cubic perovskite cesium lead fluoride / WC / volume of the unit cell: 113.3 Å³ / number of formula units Z: 1
KClF<sub>2</sub> (space group R-3m, #166) / PET-MAD-S 1.6 (machine-learned potential) / unit-cell volume (hexagonal axes): 207.5 Å³ / number of atoms in the cell: 12
Sc<sub>4</sub>Cu<sub>3</sub>Ag<sub>3</sub> (space group Amm2, #38) / hybrid DFT (HSE06) / volume of the unit cell (20 atoms): 357.6 Å³
Mo<sub>6</sub>CoCu (space group Pm-3, #200) / DFT (PBEsol) / cell volume V: 113.6 Å³ / number of atoms in the cell: 8
Ca<sub>2</sub>Mg<sub>3</sub>Ag (space group P6<sub>3</sub>/mmc, #194) / DFT (r2SCAN) / unit cell volume: 311.8 Å³ / number of atoms in the cell: 12
HfTiSn<sub>2</sub>O<sub>8</sub> (space group P3m1, #156) / DFT (PBEsol) / volume of the conventional unit cell: 339.9 Å³ / number of formula units Z: 1 / volume per atom: 28.32 Å³
potassium chromium trifluoride (KCrF<sub>3</sub>) (space group Pnma, #62) / DFT (r2SCAN) / volume of the unit cell (20 atoms): 290.2 Å³
TaRhNi (space group P6<sub>3</sub>/mmc, #194) / DFT (PBEsol) / cell volume V: 81.95 Å³ / number of atoms in the cell: 6 / volume per atom: 13.66 Å³
HfSiS (space group P4/nmm, #129) / DFT (r2SCAN) / conventional cell volume (6 atoms): 99.33 Å³
SrPt<sub>2</sub>Al<sub>9</sub> (space group P6/mmm, #191) / DFT (PBEsol) / unit cell volume (12 atoms): 228.9 Å³ / volume per atom: 19.08 Å³
Na<sub>2</sub>ZnSn<sub>5</sub> (space group C2, #5) / DFT (r2SCAN) / cell volume: 453.9 Å³ / number of formula units Z: 2
Mo<sub>6</sub>PtRh (space group Pm-3, #200) / PET-OMAD-S (machine-learned potential) / unit cell volume (Z = 1): 120.6 Å³
cyclohexaselenium (selenium) / vdW-DF3-opt2 / volume of the unit cell (hexagonal axes, 18 atoms): 467.6 Å³ / volume per atom: 25.98 Å³
LaY<sub>2</sub>In<sub>3</sub> (space group P4/mmm, #123) / PET-OMat-S (machine-learned potential) / volume of the conventional unit cell: 168.2 Å³ / number of atoms in the cell: 6
ilmenite-type magnesium metagermanate (space group R-3, #148) / OFR2 / conventional cell volume (hexagonal axes, 30 atoms): 291.5 Å³
rhombohedral perovskite cesium germanium iodide / DFT (PBEsol) / volume of the conventional unit cell (hexagonal axes, 15 atoms): 599.9 Å³ / volume per atom: 39.99 Å³
C<sub>20</sub>H<sub>14</sub>N<sub>2</sub>O<sub>8</sub> (space group P-1, #2) / SevenNet-l3i5+D3(BJ) (machine-learned potential) / volume of the unit cell: 418.8 Å³ / number of formula units Z: 1
TiSnO<sub>4</sub> (space group Cmmm, #65) / DFT (r2SCAN) / cell volume V (12 atoms): 135.1 Å³ / volume per atom: 11.26 Å³
CrNiF<sub>4</sub> (space group Cmmm, #65) / LDA+U (remark: not the ground state) / unit cell volume (Z = 2): 133.7 Å³ / volume per atom: 11.15 Å³
WCoCuAl (space group Pmm2, #25) / DFT (PBEsol) / unit cell volume: 50.03 Å³ / number of atoms in the cell: 4 / volume per atom: 12.51 Å³
Pb<sub>3</sub>GeSn<sub>2</sub> (space group P3m1, #156) / DFT (PBEsol) / volume of the conventional unit cell: 215.2 Å³ / number of formula units Z: 1
Mn<sub>2</sub>CoSi<sub>3</sub> (space group Cmmm, #65) / DFT (PBEsol) (remark: not the ground state) / unit cell volume (12 atoms): 156.4 Å³
Hf<sub>2</sub>Au<sub>8</sub>Zn (space group Immm, #71) / PET-OMat-S (machine-learned potential) / cell volume V: 405.6 Å³ / number of formula units Z: 2 / volume per atom: 18.44 Å³
Ti<sub>3</sub>SnO (space group Pm-3m, #221) / DFT (r2SCAN) / volume of the unit cell (Z = 1): 74.45 Å³
yttrium borate (YBO<sub>3</sub>) (space group R-3c, #167) / r2SCAN+U / unit cell volume (hexagonal axes): 356.4 Å³ / number of atoms in the cell: 30
Ti<sub>2</sub>VO<sub>6</sub> (space group P4<sub>2</sub>/mnm, #136) / r2SCAN+U+rVV10 / unit cell volume: 183.2 Å³ / number of atoms in the cell: 18
MgHg<sub>2</sub>S<sub>3</sub> (space group Immm, #71) / DFT (r2SCAN) / unit cell volume (12 atoms): 241.8 Å³
ZrCo<sub>2</sub>Pd (space group P4/mmm, #123) / DFT (r2SCAN) / unit cell volume: 56.84 Å³ / number of formula units Z: 1
β-cristobalite silica (space group Fd-3m, #227) / PET-OMat-S (machine-learned potential) / cell volume (Z = 8): 414.9 Å³ / volume per atom: 17.29 Å³
Cu16Zn7FeSn8S32 (space group I-4) / DFT (r2SCAN) / volume of the unit cell (Z = 2): 2536 Å³ / volume per atom: 19.81 Å³
full-Heusler MnCo<sub>2</sub>Ge / DFT (PBE) / cell volume V: 188.3 Å³ / number of atoms in the cell: 16 / volume per atom: 11.77 Å³
Ba<sub>2</sub>MgBr<sub>6</sub> (space group P-62m, #189) / r2SCAN+rVV10 / conventional cell volume: 265.0 Å³ / number of formula units Z: 1